Crystal; Space group; Theory; Result
La₄RuSe₃; P2/c, no. 13; r2SCAN+rVV10; "electrons per atom (filled shells, La 5d) 2.0; band centre from the Fermi level (filled shells, La 5d) -2.87 eV; electrons per atom (filled shells, La 4f) 0.2; band centre from the Fermi level (filled shells, La 4f) -2.30 eV; electrons per atom (filled shells, Ru 4d) 7.4; band centre from the Fermi level (filled shells, Ru 4d) -2.05 eV"
La3GaI3; I4132; r2SCAN+rVV10; "electrons per atom (filled shells, Ga 4p) 2.4; band centre from the Fermi level (filled shells, Ga 4p) -0.84 eV; electrons per atom (filled shells, I 5p) 5.2; band centre from the Fermi level (filled shells, I 5p) -4.56 eV"
SrLa14Y; P4/mmm; r²SCAN; "electrons per atom (filled shells, La 5d) 2.3; band centre from the Fermi level (filled shells, La 5d) -0.89 eV; electrons per atom (filled shells, La 4f) 0.1; band centre from the Fermi level (filled shells, La 4f) -0.59 eV; electrons per atom (filled shells, Y 4d) 1.7; band centre from the Fermi level (filled shells, Y 4d) -0.78 eV"
MnRh₄Sn₂; R3̄m, no. 166; r²SCAN; "electrons per atom (filled shells, Sn 5p) 2.6; band centre from the Fermi level (filled shells, Sn 5p) -3.77 eV"
SrMg₄In₁₅; P4/mmm, no. 123; r²SCAN; "electrons per atom (filled shells, In 5s) 1.3; band centre from the Fermi level (filled shells, In 5s) -4.96 eV; electrons per atom (filled shells, In 5p) 2.1; band centre from the Fermi level (filled shells, In 5p) -3.26 eV"
C₁₂H₁₄Cl₂N₂Pd; P1̄, no. 2; r2SCAN+rVV10; "electrons per atom (filled shells, N 2p) 3.5; band centre from the valence band top (filled shells, N 2p) -5.43 eV; electrons per atom (filled shells, H 1s) 0.7; band centre from the valence band top (filled shells, H 1s) -5.58 eV; electrons per atom (filled shells, Pd 4d) 8.7; band centre from the valence band top (filled shells, Pd 4d) -1.53 eV"
Ba₂AgAu₆Sn; C2/m, no. 12; r²SCAN; "electrons per atom (filled shells, Sn 5s) 1.7; band centre from the Fermi level (filled shells, Sn 5s) -7.42 eV; electrons per atom (filled shells, Sn 5p) 3.2; band centre from the Fermi level (filled shells, Sn 5p) -3.06 eV"
Y₃GaS₆; Cmc2₁, no. 36; r²SCAN; "electrons per atom (filled shells, Y 4d) 1.7; electrons per atom (filled shells, Ga 4s) 0.9; band centre from the valence band top (filled shells, Ga 4s) -7.56 eV; electrons per atom (filled shells, Ga 4p) 1.7; electrons per atom (filled shells, S 3p) 4.7; band centre from the valence band top (filled shells, S 3p) -1.99 eV"
TaNbMoFe; F4̄3m, no. 216; r²SCAN; "electrons per atom (filled shells, Ta 5d) 3.9; band centre from the Fermi level (filled shells, Ta 5d) -2.48 eV; electrons per atom (filled shells, Nb 4d) 4.2; band centre from the Fermi level (filled shells, Nb 4d) -2.53 eV; electrons per atom (filled shells, Mo 4d) 5.4; band centre from the Fermi level (filled shells, Mo 4d) -2.32 eV"
Ca₂Mg₃Rh₂; C2/m, no. 12; r²SCAN; "electrons per atom (filled shells, Rh 4d) 9.1; band centre from the Fermi level (filled shells, Rh 4d) -1.89 eV"
ScAgAuIn; F4̄3m, no. 216; r²SCAN; "electrons per atom (filled shells, In 5s) 1.3; band centre from the Fermi level (filled shells, In 5s) -6.32 eV; electrons per atom (filled shells, In 5p) 2.8; band centre from the Fermi level (filled shells, In 5p) -3.12 eV"
Bi₂₅FeO₄₀; P23, no. 195; r2SCAN+U; "electrons per atom (filled shells, Bi 6s) 1.7; band centre from the valence band top (filled shells, Bi 6s) -8.33 eV; electrons per atom (filled shells, Bi 6p) 1.4; band centre from the valence band top (filled shells, Bi 6p) -3.52 eV; electrons per atom (filled shells, Fe 3d) 5.7; band centre from the valence band top (filled shells, Fe 3d) -4.75 eV"
NdSb; Fm-3m; r2SCAN+rVV10; "electrons per atom (filled shells, Nd 5d) 2.1; electrons per atom (filled shells, Sb 5s) 1.5; band centre from the Fermi level (filled shells, Sb 5s) -8.82 eV; electrons per atom (filled shells, Sb 5p) 3.8; band centre from the Fermi level (filled shells, Sb 5p) -1.98 eV"
Mg4Pd2Sn3; C2/m; r²SCAN; "electrons per atom (filled shells, Pd 4d) 9.5; band centre from the Fermi level (filled shells, Pd 4d) -3.71 eV; electrons per atom (filled shells, Sn 5s) 1.6; band centre from the Fermi level (filled shells, Sn 5s) -7.66 eV; electrons per atom (filled shells, Sn 5p) 3.4; band centre from the Fermi level (filled shells, Sn 5p) -3.11 eV"
Ba₄AgAu₃; Pmm2, no. 25; r²SCAN; "electrons per atom (filled shells, Ba 5p) 6.0; band centre from the Fermi level (filled shells, Ba 5p) -14.35 eV; electrons per atom (filled shells, Ag 4d) 9.9; band centre from the Fermi level (filled shells, Ag 4d) -5.07 eV; electrons per atom (filled shells, Au 5d) 9.8; band centre from the Fermi level (filled shells, Au 5d) -4.60 eV"
Ba₂B₂O₅; P2₁/c, no. 14; r²SCAN; "electrons per atom (filled shells, Ba 5p) 5.9; band centre from the valence band top (filled shells, Ba 5p) -10.41 eV; electrons per atom (filled shells, B 2p) 1.1; band centre from the valence band top (filled shells, B 2p) -4.02 eV; electrons per atom (filled shells, O 2p) 5.1; band centre from the valence band top (filled shells, O 2p) -2.24 eV"
Sr₂SiO₄; P2₁/m, no. 11; r²SCAN; "electrons per atom (filled shells, Si 3p) 0.9; band centre from the valence band top (filled shells, Si 3p) -3.49 eV; electrons per atom (filled shells, O 2p) 5.3; band centre from the valence band top (filled shells, O 2p) -1.99 eV"
Pd₅Cu₂In; I4/mmm, no. 139; r²SCAN; "electrons per atom (filled shells, Pd 4d) 9.4; band centre from the Fermi level (filled shells, Pd 4d) -2.62 eV; electrons per atom (filled shells, Cu 3d) 9.8; band centre from the Fermi level (filled shells, Cu 3d) -2.17 eV; electrons per atom (filled shells, In 5s) 1.1; band centre from the Fermi level (filled shells, In 5s) -6.37 eV"
Ru2SnSi; P4/mmm; r²SCAN; "electrons per atom (filled shells, Ru 4d) 7.6; band centre from the Fermi level (filled shells, Ru 4d) -2.83 eV; electrons per atom (filled shells, Sn 5s) 1.2; band centre from the Fermi level (filled shells, Sn 5s) -8.92 eV; electrons per atom (filled shells, Sn 5p) 2.5; band centre from the Fermi level (filled shells, Sn 5p) -4.99 eV"
YSc₂ZrN₄; P2/m, no. 10; r²SCAN; "electrons per atom (filled shells, N 2p) 4.2; band centre from the Fermi level (filled shells, N 2p) -4.03 eV"
Ta₄Nb₅Rh₂; C2/m, no. 12; r²SCAN; "electrons per atom (filled shells, Ta 5d) 3.9; band centre from the Fermi level (filled shells, Ta 5d) -2.19 eV; electrons per atom (filled shells, Nb 4d) 4.2; band centre from the Fermi level (filled shells, Nb 4d) -2.09 eV; electrons per atom (filled shells, Rh 4d) 8.2; band centre from the Fermi level (filled shells, Rh 4d) -3.39 eV"
FeIr₈; I4/mmm, no. 139; r²SCAN; "electrons per atom (filled shells, Fe 3d) 6.5; band centre from the Fermi level (filled shells, Fe 3d) -3.57 eV; electrons per atom (filled shells, Ir 5d) 7.9; band centre from the Fermi level (filled shells, Ir 5d) -3.90 eV"
C₁₃H₁₀F₂N₂O₃; P1̄, no. 2; r2SCAN+rVV10; "electrons per atom (filled shells, N 2p) 3.9; band centre from the valence band top (filled shells, N 2p) -4.42 eV; electrons per atom (filled shells, F 2p) 5.3; band centre from the valence band top (filled shells, F 2p) -5.44 eV"
Li₂SrHfF₈; I4̄, no. 82; r²SCAN; "electrons per atom (filled shells, Hf 5d) 1.4; band centre from the valence band top (filled shells, Hf 5d) -2.73 eV; electrons per atom (filled shells, F 2p) 5.7; band centre from the valence band top (filled shells, F 2p) -1.42 eV"